{"formula": "CsLiNbCl₆", "sg": "P3̄1c", "xc": "r²SCAN+rVV10", "main component V_zz of the EFG tensor at Cs [×10²¹ V/m²]": -6.42, "electric field gradient asymmetry η at the cesium nucleus": 0.00, "Cs NQCC (absolute value) [MHz]": 0.533, "maximum cesium nuclear quadrupole resonance (NQR) frequency [MHz]": 0.114, "main component V_zz of the EFG tensor at Li [×10²¹ V/m²]": 0.00, "main component V_zz of the EFG tensor at Nb [×10²¹ V/m²]": -16.4}
{"formula": "MgCuAs", "sg": "P4/nmm", "xc": "r2SCAN meta-GGA", "main component V_zz of the EFG tensor at Mg [×10²¹ V/m²]": -0.39, "electric field gradient asymmetry η at the magnesium nucleus": 0.00, "Mg NQCC (absolute value) [MHz]": 1.88, "maximum magnesium nuclear quadrupole resonance (NQR) frequency [MHz]": 0.563, "main component V_zz of the EFG tensor at Cu [×10²¹ V/m²]": -0.66, "electric field gradient asymmetry η at the copper nucleus": 0.00}
{"formula": "La₄Y₅", "sg": "I4/mmm", "xc": "r2SCAN meta-GGA", "main component V_zz of the EFG tensor at La [×10²¹ V/m²]": -3.84, "electric field gradient asymmetry η at the lanthanum nucleus": 0.37, "La NQCC (absolute value) [MHz]": 19.1, "maximum lanthanum nuclear quadrupole resonance (NQR) frequency [MHz]": 4.04}
{"formula": "NH4CN7", "sg": "P21", "xc": "r²SCAN+rVV10", "main component V_zz of the EFG tensor at C [×10²¹ V/m²]": -1.12, "electric field gradient asymmetry η at the carbon nucleus": 0.68}
{"formula": "BaSc₂F₈", "sg": "C2", "xc": "r2SCAN meta-GGA", "main component V_zz of the EFG tensor at Ba [×10²¹ V/m²]": -3.14, "electric field gradient asymmetry η at the barium nucleus": 0.50, "Ba NQCC (absolute value) [MHz]": 17.9, "maximum barium nuclear quadrupole resonance (NQR) frequency [MHz]": 9.34, "main component V_zz of the EFG tensor at Sc [×10²¹ V/m²]": -1.80, "electric field gradient asymmetry η at the scandium nucleus": 0.83}
{"formula": "Sb₅O₇F", "sg": "C2/m", "xc": "r²SCAN+rVV10", "main component V_zz of the EFG tensor at F [×10²¹ V/m²]": 9.02, "electric field gradient asymmetry η at the fluorine nucleus": 0.07}
{"formula": "Tl₄AgPu₃S₈", "sg": "R3̄m", "xc": "r²SCAN+rVV10", "main component V_zz of the EFG tensor at Ag [×10²¹ V/m²]": 1.43, "electric field gradient asymmetry η at the silver nucleus": 0.00}
{"formula": "Y₂GaAlC", "sg": "P4/mmm", "xc": "r2SCAN meta-GGA", "main component V_zz of the EFG tensor at Y [×10²¹ V/m²]": -15.2, "electric field gradient asymmetry η at the yttrium nucleus": 0.11, "main component V_zz of the EFG tensor at Al [×10²¹ V/m²]": -6.18, "electric field gradient asymmetry η at the aluminum nucleus": 0.00, "Al NQCC (absolute value) [MHz]": 21.9, "maximum aluminum nuclear quadrupole resonance (NQR) frequency [MHz]": 6.57}
{"formula": "YbFeTeO₆", "sg": "P3̄1c", "xc": "r²SCAN+U", "main component V_zz of the EFG tensor at Fe [×10²¹ V/m²]": 2.60, "electric field gradient asymmetry η at the iron nucleus": 0.00, "main component V_zz of the EFG tensor at Te [×10²¹ V/m²]": 1.91, "electric field gradient asymmetry η at the tellurium nucleus": 0.00, "main component V_zz of the EFG tensor at O [×10²¹ V/m²]": 9.64, "electric field gradient asymmetry η at the oxygen nucleus": 0.70}
{"formula": "C₁₁H₁₉ClNNbOSi", "sg": "P1̄", "xc": "r²SCAN+rVV10", "main component V_zz of the EFG tensor at N [×10²¹ V/m²]": -2.11, "electric field gradient asymmetry η at the nitrogen nucleus": 0.70, "N NQCC (absolute value) [MHz]": 1.04, "maximum nitrogen nuclear quadrupole resonance (NQR) frequency [MHz]": 0.964, "main component V_zz of the EFG tensor at Nb [×10²¹ V/m²]": 13.1, "electric field gradient asymmetry η at the niobium nucleus": 0.83}
{"formula": "VGa", "sg": "P4/mmm", "xc": "r2SCAN meta-GGA", "main component V_zz of the EFG tensor at V [×10²¹ V/m²]": 1.91, "electric field gradient asymmetry η at the vanadium nucleus": 0.00, "V NQCC (absolute value) [MHz]": 2.40, "maximum vanadium nuclear quadrupole resonance (NQR) frequency [MHz]": 0.514, "main component V_zz of the EFG tensor at Ga [×10²¹ V/m²]": -6.87, "electric field gradient asymmetry η at the gallium nucleus": 0.00}
{"formula": "BaPt₂Zn₃", "sg": "Cmcm", "xc": "r2SCAN meta-GGA", "main component V_zz of the EFG tensor at Ba [×10²¹ V/m²]": -12.0, "electric field gradient asymmetry η at the barium nucleus": 0.21, "Ba NQCC (absolute value) [MHz]": 68.4, "maximum barium nuclear quadrupole resonance (NQR) frequency [MHz]": 34.5}